Computed values

Formula & Space group & Theory & Average vacancy-set energy [eV] \\
\hline
HoRh6Sb4 & P-6m2 & r2SCAN & 0.84 \\
hexagonal Nb$_{2}$Ni$_{3}$Si & P6$_{3}$/mmc & r2SCAN & 2.26 \\
Zr2Co2Ga & P4/mbm & r2SCAN & 1.23 \\
ErLu2Fe9 & R-3m & r2SCAN & 2.14 \\
tetragonal Zr$_{3}$Sn & I$\bar{4}$ & r2SCAN & 2.39 \\
erbium iron germanide ErFe3Ge2 & P63/mmc & r2SCAN & 1.31 \\
rhombohedral La$_{2}$Ni$_{15}$Cu$_{2}$ & R$\bar{3}$m & r2SCAN & 1.37 \\
tetragonal Y$_{2}$MgIr$_{2}$ & P4/mbm & r2SCAN & 1.19 \\
3R-CaSi2 & R-3m & r2SCAN & 2.16 \\
Co7Ni3 & Amm2 & r2SCAN & 1.70 \\